First-principles data

Compound & Space group & System & Functional & Remark & Result \\
\hline
double perovskite NaLa$_2$RuO$_6$ & - & - & DFT (r2SCAN) & - & rate of change of the top mode's frequency with pressure 5.7 cm-1/GPa; mode gamma of the highest-energy phonon 0.98; minimum Grüneisen coefficient of vibrational modes with wavenumbers of at least 50 cm-1 0.25; B 115 GPa \\
BaCoPdSb$_2$ & P4/nmm & - & DFT (r2SCAN) & - & N(E$_F$) 0.44 per eV per atom \\
CdZnS$_2$ & Pmn2$_1$ & - & DFT (r2SCAN) & - & electric field gradient V$_{zz}$ at Cd -2.55 ×10²¹ V/m²; EFG asymmetry parameter η at the Cd site 0.02; electric field gradient V$_{zz}$ at Zn -0.76 ×10²¹ V/m²; EFG asymmetry parameter η at the Zn site 0.62; absolute value of eQV_zz/h at the zinc nucleus 2.25 MHz; position of the highest-frequency peak in the zinc NQR spectrum 0.634 MHz \\
BiCdSe2I & C2/m & - & r2SCAN + spin-orbit coupling & The undoped crystal's own electrons and holes change the coefficient by 10 μV/K or more up to 10¹⁸ per cm³ at 900 K, and the second set's often at heavier doping and lower temperature too. Those values hang on the gap, and on giving electrons and holes the same relaxation time. r2SCAN usually makes a gap too narrow. HSE06 gives these bands a gap of 1.58 eV & intrinsic carrier density at 600 K 7.4e+14 per cm³; intrinsic carrier density at 900 K 1e+17 per cm³ \\
BaZrI$_6$ & C2/m & - & r2SCAN+rVV10 & - & closest Zr–I contact distance 2.84 angstrom; closest Ba–I contact distance 3.40 angstrom \\
Ge$_2$Sb$_2$O$_9$(110) slab & C2/c & - & DFT (r2SCAN) & - & specific surface energy 0.99 J/m² \\
In$_4$NP$_3$ & - & thin (11$\bar{2}$0)-oriented layer, approximately 10 Å thick, with Sb on the outermost P sites & HISS & - & valence band maximum below the vacuum level 5.46 eV \\
Nb2Ni3P4 & P-3m1 & - & r2SCAN+rVV10 & - & atomic volume 14.2 Å³ per atom \\
TaSi$_2$C$_3$ & P3m1 & - & MACE-MPA-0 (machine-learned potential) & - & Voigt–Reuss–Hill shear modulus 89.62 GPa; VRH Young's modulus 232.5 GPa; elastic stiffness constant C$_{11}$ 329.2 GPa; elastic stiffness constant C$_{12}$ 125.0 GPa; elastic stiffness constant C$_{13}$ 112.7 GPa; elastic stiffness constant C$_{33}$ 360.0 GPa \\
NaBa$_4$CuO$_4$(CO$_3$)$_2$ & I$\bar{4}$2m & - & r2SCAN + spin-orbit coupling & - & undoped conductivity σ divided by scattering time τ at 900 K 0.00076 ×10¹⁸ per Ω m s \\
Co$_2$WAl & P4/mmm & - & DFT (r2SCAN) & - & ε$_2$^inter(3 eV) 18; ε$_2$^inter(5 eV) 13 \\
Ba$_2$Rh$_2$Ga$_3$ & P2$_1$/c & - & DFT (r2SCAN) & - & calculated energy gap 0.00 eV \\